With r²SCAN and r²SCAN+rVV10, we obtain for ordered Hg<sub>0.25</sub>Zn<sub>0.75</sub>Se (Pmn2<sub>1</sub>) (remark: signs depend on the cell's orientation) a Pockels coefficient (r33) of -4.83 pm/V, a Pockels coefficient (r13) of 2.60 pm/V, a Pockels coefficient (r51) of 2.36 pm/V, a Pockels coefficient (r23) of 2.20 pm/V and a Pockels coefficient (r42) of 2.11 pm/V.
Calculations on Li8GeO6 (P63cm) with r2SCAN (remark: signs depend on the cell's orientation) yield a Pockels coefficient (r33) of 1.09 pm/V, a Pockels coefficient (r13) of -0.91 pm/V and a Pockels coefficient (r51) of -0.74 pm/V.
With r2SCAN, we obtain for Se<sub>4</sub>SiZn<sub>2</sub> (I-42m) (remark: signs depend on the cell's orientation) a Pockels coefficient (r41) of -3.32 pm/V and a Pockels coefficient (r63) of -2.84 pm/V.
With r2SCAN, we obtain for O<sub>8</sub>SnTi<sub>3</sub> (P2) (remark: signs depend on the cell's orientation) a Pockels coefficient (r32) of 1.70 pm/V and a Pockels coefficient (r52) of 0.59 pm/V.
With r2SCAN, we obtain for CaGa2Sb2O7 (R32) (remark: signs depend on the cell's orientation) a Pockels coefficient (r11) of 3.20 pm/V and a Pockels coefficient (r41) of 0.75 pm/V.
With r2SCAN, we obtain for Ge<sub>4</sub>O<sub>9</sub>Sr (P321) (remark: signs depend on the cell's orientation) a Pockels coefficient (r41) of 0.46 pm/V and a Pockels coefficient (r11) of 0.35 pm/V.
With r2SCAN, we obtain for Bi14O16(SeO4)5 (C2) (remark: signs depend on the cell's orientation) a Pockels coefficient (r63) of 0.12 pm/V and a Pockels coefficient (r12) of -0.08 pm/V.
With r2SCAN, we obtain for O<sub>4</sub>Pr<sub>4</sub>Se<sub>3</sub> (Amm2) (remark: signs depend on the cell's orientation) a Pockels coefficient (r51) of 7.14 pm/V, a Pockels coefficient (r13) of 7.06 pm/V, a Pockels coefficient (r33) of 1.14 pm/V, a Pockels coefficient (r23) of -0.09 pm/V and a Pockels coefficient (r42) of 0.08 pm/V.
Calculations on GaInSe<sub>3</sub>TeZn (P1) with r²SCAN and r²SCAN+rVV10 (remark: signs depend on the cell's orientation) yield a Pockels coefficient (r12) of -0.42 pm/V, a Pockels coefficient (r33) of 0.42 pm/V, a Pockels coefficient (r32) of 0.40 pm/V, a Pockels coefficient (r13) of 0.39 pm/V, a Pockels coefficient (r31) of -0.29 pm/V and a Pockels coefficient (r53) of -0.22 pm/V.
Calculations on ZnAl2Te4 (I-4) with r²SCAN and r²SCAN+rVV10 (remark: signs depend on the cell's orientation) yield a Pockels coefficient (r41) of -3.17 pm/V, a Pockels coefficient (r63) of -3.05 pm/V, a Pockels coefficient (r51) of 0.43 pm/V and a Pockels coefficient (r13) of 0.34 pm/V.
Calculations on N<sub>3</sub>SrW (P1) with r2SCAN (remark: signs depend on the cell's orientation) yield a Pockels coefficient (r11) of -10.7 pm/V, a Pockels coefficient (r33) of 9.61 pm/V, a Pockels coefficient (r13) of 5.21 pm/V, a Pockels coefficient (r51) of 4.90 pm/V, a Pockels coefficient (r32) of 3.31 pm/V and a Pockels coefficient (r53) of 2.70 pm/V.
Calculations on wurtzite MgTe (P63mc) with r²SCAN and r²SCAN+rVV10 (remark: signs depend on the cell's orientation) yield a Pockels coefficient (r33) of -0.65 pm/V, a Pockels coefficient (r51) of 0.57 pm/V and a Pockels coefficient (r13) of 0.54 pm/V.
Calculations on HLiO<sub>3</sub>Se (P2<sub>1</sub>2<sub>1</sub>2<sub>1</sub>) with r2SCAN (remark: signs depend on the cell's orientation) yield a Pockels coefficient (r63) of 0.64 pm/V, a Pockels coefficient (r41) of 0.47 pm/V and a Pockels coefficient (r52) of -0.10 pm/V.
With r²SCAN and r²SCAN+rVV10, we obtain for Au<sub>2</sub>GeS<sub>2</sub>Se<sub>2</sub>Sr (C2) (remark: signs depend on the cell's orientation) a Pockels coefficient (r22) of -0.22 pm/V and a Pockels coefficient (r52) of 0.07 pm/V.
Calculations on MoS<sub>4</sub>Se<sub>2</sub>W<sub>2</sub> (P3m1) with r²SCAN and r²SCAN+rVV10 (remark: signs depend on the cell's orientation) yield a Pockels coefficient (r33) of 0.69 pm/V, a Pockels coefficient (r51) of -0.17 pm/V, a Pockels coefficient (r13) of -0.05 pm/V and a Pockels coefficient (r22) of -0.02 pm/V.
Calculations on Li<sub>3</sub>NbO<sub>4</sub> (Pmn2<sub>1</sub>) with r2SCAN (remark: signs depend on the cell's orientation) yield a Pockels coefficient (r33) of 1.18 pm/V, a Pockels coefficient (r13) of 0.65 pm/V, a Pockels coefficient (r51) of 0.49 pm/V, a Pockels coefficient (r42) of 0.41 pm/V and a Pockels coefficient (r23) of 0.23 pm/V.
With r2SCAN, we obtain for Ba<sub>4</sub>O<sub>26</sub>Ti<sub>11</sub> (P1) (remark: signs depend on the cell's orientation) a Pockels coefficient (r31) of 2.50 pm/V, a Pockels coefficient (r22) of 1.81 pm/V, a Pockels coefficient (r32) of 1.60 pm/V, a Pockels coefficient (r42) of -1.50 pm/V, a Pockels coefficient (r53) of 0.88 pm/V and a Pockels coefficient (r51) of -0.65 pm/V.
With r²SCAN and r²SCAN+rVV10, we obtain for Ag2SiTe2Se (Cmc21) (remark: signs depend on the cell's orientation) a Pockels coefficient (r51) of 6.76 pm/V, a Pockels coefficient (r13) of 6.31 pm/V, a Pockels coefficient (r23) of 5.64 pm/V, a Pockels coefficient (r42) of 4.78 pm/V and a Pockels coefficient (r33) of -4.49 pm/V.
With r2SCAN, we obtain for BiFO<sub>3</sub>Te (Pca2<sub>1</sub>) (remark: signs depend on the cell's orientation) a Pockels coefficient (r13) of -12.2 pm/V, a Pockels coefficient (r23) of 5.94 pm/V, a Pockels coefficient (r33) of 5.40 pm/V, a Pockels coefficient (r51) of -3.19 pm/V and a Pockels coefficient (r42) of -1.50 pm/V.
Calculations on ordered InAs<sub>0.25</sub>P<sub>0.75</sub> (P-43m) with r²SCAN and r²SCAN+rVV10 (remark: signs depend on the cell's orientation) yield a Pockels coefficient (r41) of 2.65 pm/V.
Calculations on FeP<sub>4</sub> (C222<sub>1</sub>) with r2SCAN (remark: signs depend on the cell's orientation) yield a Pockels coefficient (r63) of 1.16 pm/V, a Pockels coefficient (r41) of 0.77 pm/V and a Pockels coefficient (r52) of 0.73 pm/V.
Calculations on BaF<sub>8</sub>Sc<sub>2</sub> (C2) with r2SCAN (remark: signs depend on the cell's orientation) yield a Pockels coefficient (r43) of 2.43 pm/V, a Pockels coefficient (r22) of -2.42 pm/V, a Pockels coefficient (r41) of -1.29 pm/V, a Pockels coefficient (r32) of 1.13 pm/V, a Pockels coefficient (r52) of -0.73 pm/V and a Pockels coefficient (r12) of 0.65 pm/V.
Calculations on AsCuO<sub>2</sub> (C2) with r2SCAN (remark: signs depend on the cell's orientation) yield a Pockels coefficient (r32) of -1.48 pm/V, a Pockels coefficient (r12) of -1.35 pm/V, a Pockels coefficient (r63) of -1.03 pm/V, a Pockels coefficient (r61) of 0.94 pm/V, a Pockels coefficient (r43) of 0.78 pm/V and a Pockels coefficient (r41) of -0.60 pm/V.
Calculations on RhSbTe (P2<sub>1</sub>3) with r2SCAN (remark: signs depend on the cell's orientation) yield a Pockels coefficient (r41) of 0.28 pm/V.
Calculations on F<sub>7</sub>HfLa (P2<sub>1</sub>) with r2SCAN (remark: signs depend on the cell's orientation) yield a Pockels coefficient (r22) of -0.35 pm/V, a Pockels coefficient (r32) of -0.33 pm/V, a Pockels coefficient (r52) of -0.23 pm/V, a Pockels coefficient (r43) of -0.21 pm/V, a Pockels coefficient (r61) of -0.15 pm/V and a Pockels coefficient (r12) of -0.13 pm/V.
With r2SCAN, we obtain for Bi<sub>4</sub>Ni<sub>4</sub>Zr<sub>3</sub> (I-42m) (remark: signs depend on the cell's orientation) a Pockels coefficient (r41) of 1.99 pm/V and a Pockels coefficient (r63) of 1.88 pm/V.